Simulation summary

tetragonal In<sub>2</sub>GaAl<sub>2</sub>P<sub>5</sub> [No. 119]; r2SCAN; unit cell volume: 448.8 Å³; number of formula units Z: 2
orthorhombic ordered Si<sub>0.5</sub>Sn<sub>0.5</sub>ZrO<sub>4</sub> [No. 38]; MACE-MPA-0 (machine-learned potential); unit cell volume (24 atoms): 271.3 Å³
orthorhombic Mg<sub>4</sub>Sn<sub>3</sub> [No. 71]; PBEsol; unit cell volume (14 atoms): 322.5 Å³
cubic Sr<sub>2</sub>EuSbO<sub>6</sub> [No. 225]; r2SCAN; unit cell volume: 592.0 Å³; number of formula units Z: 4
InAs; PBEsol; unit cell volume: 226.2 Å³; number of atoms in the cell: 8
Li3Ge [Fm-3m]; revPBE+D3(BJ); unit cell volume: 211.6 Å³; number of atoms in the cell: 16
GeSnO4 [Cmmm]; PBE; unit cell volume: 133.9 Å³; number of atoms in the cell: 12; volume per atom: 11.16 Å³
SrMg11Zn12Se24 [Pm]; HSEsol; unit cell volume: 1176 Å³; number of atoms in the cell: 48
hexagonal YBeSi [No. 194]; PBEsol; unit cell volume (12 atoms): 204.2 Å³
orthorhombic NaCN<sub>4</sub>H<sub>3</sub>O [No. 51]; HSE06+D3; unit cell volume (Z = 2): 204.6 Å³
tetragonal SnF<sub>4</sub> [No. 139]; r2SCAN; unit cell volume (10 atoms): 130.8 Å³
orthorhombic In<sub>4</sub>GaScN<sub>6</sub> [No. 25]; HSE06; unit cell volume: 174.9 Å³; number of atoms in the cell: 12
tetragonal NpAsTe [No. 129]; MACE-MPA-0 (machine-learned potential); unit cell volume (6 atoms): 151.5 Å³; volume per atom: 25.24 Å³
Fe4AlGaO8 [F-43m]; PET-OMat-S (machine-learned potential); unit cell volume: 592.0 Å³; number of atoms in the cell: 56; volume per atom: 10.57 Å³
LuScW2N6 [C2/c]; r2SCAN+rVV10; unit cell volume: 550.8 Å³; number of atoms in the cell: 40
orthorhombic Fe<sub>2</sub>Rh<sub>4</sub>SnPb [No. 65]; PBEsol; unit cell volume: 239.0 Å³; number of atoms in the cell: 16